Crystal	Space group	Functional	Remark	Magnetic moment [μB/formula unit]
Ni5Au	P4/mmm	vdW-DF-cx	another spin order may be lower	2.76
ScMo$_2$	P4/nmm, no. 129	r2SCAN	-	0.00
MnBeZn$_{14}$Ge$_{16}$As$_{24}$P$_8$	P1, no. 1	r2SCAN	-	0.00
Ir$_3$WO$_8$	Immm, no. 71	BLYP	-	0.00
NbPd2Pt	I4/mmm	r2SCAN	-	0.00
HgSn$_2$	I4/mmm, no. 139	r²SCAN+rVV10	-	0.00
Hf$_3$Ni$_3$Sb$_4$	I-43d, no. 220	HSEsol	-	0.00
PbCu$_7$Mn$_4$AlGe$_3$Se$_{16}$	P1, no. 1	r2SCAN	-	0.00